K3SbSe4 (R3c) | r²SCAN | conventional cell volume (hexagonal axes) 1571 Å³ | number of atoms in the cell 48
B2 ScAl (Pm-3m) | HSEsol | unit cell volume 37.32 Å³ | number of atoms in the cell 2
Heusler TiRu2Al (Fm-3m) | MACE-MPA-0 (machine-learned potential) | unit cell volume (Z = 4) 228.0 Å³
CoPb4Y2Zn4 (Pmm2) | GGA-PBE | cell volume V (Z = 1) 246.5 Å³
L12 Pd3Sc | GGA-PBEsol | cell volume (4 atoms) 61.24 Å³ | volume per atom 15.31 Å³
AgPd2Si4 (R-3m) | r²SCAN | volume of the conventional unit cell (hexagonal axes) 349.2 Å³ | number of atoms in the cell 21 | volume per atom 16.63 Å³
CaCuGa2Si (C2) | r²SCAN | unit-cell volume 176.8 Å³ | number of formula units Z 2 | volume per atom 17.68 Å³
Hg2Mg3Te5 (R3m) | HSE | unit-cell volume (hexagonal axes) 1031 Å³ | number of formula units Z 3
CuO2Rb (Cmcm) | GGA-PBEsol | cell volume 307.8 Å³ | number of atoms in the cell 16 | volume per atom 19.24 Å³
Fe3Ni2 (C2/m) | MACE-MPA-0 (machine-learned potential) | cell volume 116.3 Å³ | number of formula units Z 2
AlRhW (P3112) | SevenNet-l3i5 (machine-learned potential) | cell volume V 134.6 Å³ | number of atoms in the cell 9
Hg4SSe2Te (I-42m) | r²SCAN+rVV10 | cell volume 470.9 Å³ | number of formula units Z 2
K2MgSiS4 (I-42m) | GGA-PBEsol | unit cell volume 364.6 Å³ | number of formula units Z 2
In2Pt3 (P63/mmc) | r²SCAN | volume of the unit cell (Z = 4) 377.2 Å³ | volume per atom 18.86 Å³
Nb2S5 (Pnma) | MACE-MPA-0 (machine-learned potential) | unit cell volume (28 atoms) 682.5 Å³ | volume per atom 24.37 Å³
CsIMnO6 (P312) | r²SCAN | cell volume (9 atoms) 150.8 Å³ | volume per atom 16.75 Å³